r2SCAN+rVV10 predicts that orthorhombic BaAg₂SnS₄ (space group I222) has a cohesive energy of 3.97 eV per atom.
r2SCAN+U shifted to the HSE06 gap predicts that triclinic FeTi₅(PO₄)₆ (space group P1) has a computed onset above band gap of 0.00 eV, an onset of direct absorption at 10 per μm of 1.32 eV, a direct absorption at 589 nm of 2.1 per μm and an efficiency of an ideal solar cell 0.5 μm thick by direct absorption of 23.0 %.
a learned potential gives melt-quenched amorphous GaAsTeSe (atomic ratio Ga:As:Te:Se = 15:5:69.6:10.4) a density of 5.391 g/cm³, a number density of 29.188 atoms/nm³ and a mean coordination of 2.629.
r2SCAN+rVV10 shifted to the HSE06 gap predicts that cubic Cs₂SrGeBr₆ (space group Fm3̄m) has a refractive index at long wavelengths of 1.89, an electronic permittivity of 3.56, a refractive index at 589 nm of 1.95, a Abbe number of 19, an onset of direct absorption at 1 per μm of 4.04 eV and a computed onset above band gap of 0.01 eV.
HSE06+D3 predicts that trigonal HgInTeI (space group P3m1) (+0.8% (0001) biaxial strain) has a computed smallest direct gap of 1.260 eV, a hole mass (harmonic mean over directions) of 0.336 m_e, an energy relative to the unstrained cell of 0.751 meV/atom and a mean in-plane stress, positive in tension of 0.397 GPa.
r2SCAN+rVV10 gives hexagonal NiAs(101̄1) covered by tetragonal Sn(100), coincidence cell 4 a shortest distance across of 2.52 Å and a contact potential of -0.682 eV.
r2SCAN gives cubic NdPt₄Ge₁₂ (space group Im3̄) a reflectance (450 nm) of 56 %, a reflectance (550 nm) of 45 %, a reflectance (633 nm) of 48 % and a reflectance (650 nm) of 48 %.
r2SCAN gives monoclinic Cs₂Rb₃OsO₆ (space group C2/m) a hole mass (at 10° from the normal to the bc plane) of 6.3 m_e, a hole mass (at 10° from c) of 11 m_e and a hole mass (along b) of 16 m_e.
PET-MAD-S 1.6 (machine-learned potential) predicts that monoclinic Sn₂PbSi (space group C2) (lattice parameters set to Sn₂GeSi values) (remark: without LO-TO splitting) has a top optical phonon of 512 cm-1.
r2SCAN+U predicts that triclinic MgMn₂(PO₄)₂ (space group P1̄) has a rms displacement along one axis at 298 K (Mg) of 0.098 Å, a rms displacement along one axis at 298 K (Mn) of 0.088 Å, a rms displacement along one axis at 298 K (P) of 0.073 Å and a rms displacement along one axis at 298 K (O) of 0.093 Å.
r2SCAN predicts that monoclinic Sr₃Ni₂Ge₄ (space group C2/m) has a plasma frequency of 3.59 eV, a rms Fermi velocity of 5.61 ×10⁵ m/s, a resistivity times mean free path of 23.3 ×10⁻¹⁶ Ω m², a lowest plasma frequency of 0.97 eV, a highest plasma frequency of 4.93 eV and a resistivity times mean free path along best axis of 12.7 ×10⁻¹⁶ Ω m².
r2SCAN+rVV10 gives the (101) surface of monoclinic Cd₂Zn₂Te₃Se (space group C2) (top layer Cd₂Zn₂Te₃Se, then Cd₂Zn₂Te₃Se, from the bulk band edges) a surface ionization energy of 5.52 eV.
r2SCAN gives monoclinic Na₂MgRhO₄ (space group P2/m) a colour CIELAB (L*) of 44, a colour CIELAB (a*) of 1, a colour CIELAB (b*) of -3 and a colour CIELAB (C*) of 3.
r2SCAN gives orthorhombic BaCu₂Ga₃ (space group Cmcm) an absorption of a small sphere in water (400 to 700 nm) of 12 μm²/μm³ and an absorption of a small sphere in water (700 to 1350 nm) of 3.3 μm²/μm³.
r2SCAN+rVV10 gives trigonal ordered InSe₀.₅S₀.₅ (space group P3m1) a density of 4.39 g/cm³, an energy above competing phases of 159 meV/atom and a cohesive energy of 3.29 eV/atom.
PET-OMAD-S (machine-learned potential) gives trigonal CdZn₂Bi₂ (space group P3̄m1) a bulk modulus of 48 GPa.
LDA predicts that monoclinic Fe₇Si₂O₁₂ (space group C2/c) has a density of states within about 0.4 eV of the Fermi level of 0.725 states/eV per atom, a spin polarisation near the Fermi level of -30.44 % and a largest spin moment on one atom of 3.524 μB.
r2SCAN with HSE06 band edges predicts that Cr at the Zn position in hexagonal YZn₃N₃ (space group P6₃/mmc) (Wyckoff position 4f (1/3, 2/3, 0.63), in equilibrium with the host's decomposition products) has a formation energy with Fermi level at valence band top (charge +4) of -0.76 eV, a formation energy with Fermi level at valence band top (charge +3) of -0.61 eV, a formation energy with Fermi level at valence band top (charge +2) of -0.41 eV, a formation energy with Fermi level at valence band top (charge +1) of 0.53 eV, a formation energy with Fermi level at valence band top (charge 0) of 1.93 eV and a formation energy with Fermi level at valence band top (charge -1) of 3.85 eV.
r2SCAN predicts that Sc2CS (space group P63/mmc) has a field gradient Vzz (S) of 1.98 ×10²¹ V/m², a field gradient's asymmetry (S) of 0.00, a quadrupole coupling size (S) of 3.33 MHz and a highest NQR line (S) of 1.67 MHz.
r2SCAN+rVV10 and r2SCAN gives SeS2 (space group C2) a strongest infrared line of 207 cm-1, a strongest infrared line's intensity of 21.3 km/mol, a total infrared intensity of 48.2 km/mol and a highest polar longitudinal frequency of 438 cm-1.
r2SCAN gives rhombohedral MgHfSn₂ (space group R3̄m) a colour CIELAB (L*) of 83, a colour CIELAB (a*) of -1, a colour CIELAB (b*) of -1 and a colour CIELAB (C*) of 1.
r2SCAN+rVV10 gives monoclinic C₆H₁₁NO (space group C2/c) a distance to the next valence band of 0.02 eV.
r2SCAN predicts that a neutral Mg vacancy in Mg2Pt5Ga (space group Pbam) (Mg-rich) has a defect formation energy of 3.21 eV.
r2SCAN+rVV10 with HSE06 band edges gives C2/m AlNbO4(110) on F-43m GaSb(110) a valence offset (film less substrate) of -3.94 eV and a conduction offset (film less substrate) of 0.56 eV.
r2SCAN+rVV10 gives hexagonal SrP(101̄0) covered by antiferroelectric PbZrO₃(100) a work of separation of 1.29 J/m², a shortest distance across of 2.47 Å and an interface dipole of -0.199 eV.
HSE06 gives the (0001) surface of rhombohedral Ir₃Al₄ (space group R3̄m) (6.7 Å thin film) (remark: doubtful: it includes the strain energy of another functional's geometry) a surface energy of 1.72 J/m2.
r2SCAN+rVV10 gives monoclinic LaCuTeSe (space group P2₁/c) a mean Bader basin volume (La) of 21.6 Å³, a mean Bader basin volume (Cu) of 14.9 Å³, a mean Bader basin volume (Te) of 33.9 Å³ and a mean Bader basin volume (Se) of 28.4 Å³.
r2SCAN gives La2ScZrO (space group P4/mmm) a mean Bader basin volume (La) of 27.2 Å³, a mean Bader basin volume (Sc) of 17.0 Å³, a mean Bader basin volume (Zr) of 35.1 Å³ and a mean Bader basin volume (O) of 12.8 Å³.
a dielectric-dependent hybrid+SOC gives K0.5Ag0.5NbO3/PbHf0.25Sn0.75O3 on KTaO3(001) a hole barrier from the first layer into the second of -0.218 eV, a computed first layer's gap of 2.712 eV and a computed second layer's gap of 3.350 eV.
HSE06 gives ScAmO3 (space group Pnma) a computed least direct gap of 2.87 eV.
r2SCAN predicts that the (011) surface of orthorhombic Y₂Ge₃ (space group Immm) has a work function of 3.78 eV.
r2SCAN predicts that Heusler Ni₂HfAl has a states at Fermi level with spin-orbit coupling of 0.66 per eV per atom and a cohesive energy with spin-orbit coupling of 5.33 eV/atom.